Computed values

| formula | symmetry | case | theory | median free path of the heat carriers [nm] | median heat-carrier speed [km s⁻¹] | median relaxation time of heat-carrying phonons [ps] |
|---|---|---|---|---|---|---|
| CuGa3As2Te2 | P-4m2 | at 600 K | r2SCAN+rVV10 | 41 | 2.1 | 21 |
| Na4CdP2 | R-3m, No. 166 | at a temperature of 300 K | r2SCAN+rVV10 | 18 | 2.4 | 7.6 |
| NiAu2GaO6 | C2/c, No. 15 | at a temperature of 600 K | r2SCAN+U | 32 | 2.9 | 9.5 |
| wurtzite-derived Zn2PN3 | - | at a temperature of 300 K | r2SCAN | 340 | 4.0 | 64 |
| Zn2SnSiN4 | I-4, No. 82 | at a temperature of 600 K | r2SCAN | 110 | 3.9 | 26 |
| GaCr3HfSe8 | R3m | at 600 K | r2SCAN | 67 | 2.2 | 27 |
| La2NHTe | I-4m2, No. 119 | at a temperature of 600 K | r2SCAN | 12 | 2.1 | 5.4 |
| Sr3In(BO3)3 | R-3, No. 148 | at a temperature of 300 K | r2SCAN | 17 | 2.9 | 4.9 |
| CuGePS | R3m, No. 160 | at a temperature of 300 K | r2SCAN | 180 | 2.9 | 49 |
| Pb2YSbO6 | C2/c, No. 15 | at a temperature of 300 K | r2SCAN | 11 | 2.1 | 6.5 |
| Cu2BeSiTe4 | I-42m | at 600 K | r2SCAN+rVV10 | 84 | 2.0 | 36 |
| Ba2CaIn2P4 | C2/m | at 300 K | r2SCAN+rVV10 | 27 | 2.1 | 12 |
| MnAlCr2Se6 | R3, No. 146 | at a temperature of 600 K | r2SCAN | 17 | 2.4 | 6.0 |
| SrZn2As2 | P-3m1, No. 164 | at a temperature of 300 K | r2SCAN | 47 | 2.3 | 18 |
| Ba3MgPtO6 | R-3c, No. 167 | at a temperature of 600 K | r2SCAN | 15 | 2.5 | 5.1 |
| Ba2CaGa2P4 | C2/m, No. 12 | at a temperature of 300 K | r2SCAN+rVV10 | 30 | 2.3 | 12 |